DFT results

Task: estimate the r²SCAN result for tetragonal BaAu3In4 (P4/mmm).
Answer: single-crystal elastic constant C11 99.0 GPa, single-crystal elastic constant C12 37.7 GPa, single-crystal elastic constant C13 55.3 GPa, single-crystal elastic constant C33 95.5 GPa, single-crystal elastic constant C44 26.1 GPa and single-crystal elastic constant C66 19.1 GPa

Task: estimate the r2SCAN+rVV10 result for triclinic CaSn2F6 (P-1).
Answer: single-crystal elastic constant C45 -2.4 GPa, single-crystal elastic constant C46 -3.3 GPa and single-crystal elastic constant C56 -0.3 GPa

Q: What does r2SCAN+rVV10 and r2SCAN give for HgZn3Te4 (Pmn21)?
A: The single-crystal elastic constant C44 is 17.5 GPa, the single-crystal elastic constant C55 is 17.4 GPa and the single-crystal elastic constant C66 is 20.3 GPa.

Q: What does r²SCAN give for tetragonal CuAuAl2Se4 (I-42m)?
A: The single-crystal elastic constant C11 is 91.6 GPa, the single-crystal elastic constant C12 is 63.0 GPa, the single-crystal elastic constant C13 is 58.4 GPa, the single-crystal elastic constant C33 is 89.3 GPa, the single-crystal elastic constant C44 is 16.0 GPa and the single-crystal elastic constant C66 is 31.4 GPa.

Q: What does r2SCAN+rVV10 and r2SCAN give for cubic In7GaP8 (F-43m)?
A: The single-crystal elastic constant C11 is 104 GPa, the single-crystal elastic constant C12 is 57.1 GPa and the single-crystal elastic constant C44 is 47.7 GPa.

Q: What does r²SCAN give for BaCu2(TeO3)2Cl2 (P21)?
A: The single-crystal elastic constant C46 is -0.3 GPa.

Task: estimate the r²SCAN result for Sc2FeSnSi (C2/m).
Answer: single-crystal elastic constant C11 176 GPa, single-crystal elastic constant C12 58.7 GPa, single-crystal elastic constant C13 47.0 GPa, single-crystal elastic constant C22 158 GPa, single-crystal elastic constant C23 64.2 GPa and single-crystal elastic constant C33 163 GPa

Task: estimate the r²SCAN result for rhombohedral Sc2CrHfS6 (R3).
Answer: single-crystal elastic constant C15 -2.8 GPa

Q: What does r²SCAN give for Ti2Mo2Rh (I4/mmm)?
A: The single-crystal elastic constant C11 is 370 GPa, the single-crystal elastic constant C12 is 147 GPa, the single-crystal elastic constant C13 is 128 GPa, the single-crystal elastic constant C33 is 371 GPa, the single-crystal elastic constant C44 is 88.7 GPa and the single-crystal elastic constant C66 is 84.8 GPa.

Q: What does r²SCAN give for orthorhombic Y2Ir2ZnAl (Ibam)?
A: The single-crystal elastic constant C44 is 49.7 GPa, the single-crystal elastic constant C55 is 33.3 GPa and the single-crystal elastic constant C66 is 48.8 GPa.

Task: estimate the r²SCAN result for tetragonal CoPt4 (I4/m).
Answer: single-crystal elastic constant C16 -21.4 GPa

Q: What does r2SCAN+rVV10 give for spinel Lu2MgSe4?
A: The single-crystal elastic constant C11 is 80.3 GPa, the single-crystal elastic constant C12 is 51.7 GPa and the single-crystal elastic constant C44 is 30.3 GPa.

Q: What does r²SCAN give for monoclinic MgZnSi2O6 (C2/c)?
A: The single-crystal elastic constant C44 is 83.1 GPa, the single-crystal elastic constant C55 is 55.9 GPa, the single-crystal elastic constant C66 is 65.9 GPa, the single-crystal elastic constant C15 is 25.7 GPa, the single-crystal elastic constant C25 is 25.5 GPa and the single-crystal elastic constant C35 is 27.4 GPa.

Q: What does r²SCAN give for orthorhombic Y3ZnN (Cmcm)?
A: The single-crystal elastic constant C44 is 40.1 GPa, the single-crystal elastic constant C55 is 54.7 GPa and the single-crystal elastic constant C66 is 46.8 GPa.

Task: estimate the r²SCAN result for Bi5Rh2O12 (C2/m).
Answer: single-crystal elastic constant C46 -0.3 GPa

Task: estimate the r²SCAN result for monoclinic Ca3Ga2Sn4 (C2/m).
Answer: single-crystal elastic constant C44 15.5 GPa, single-crystal elastic constant C55 20.7 GPa, single-crystal elastic constant C66 23.9 GPa, single-crystal elastic constant C15 2.7 GPa, single-crystal elastic constant C25 -5.4 GPa and single-crystal elastic constant C35 -6.7 GPa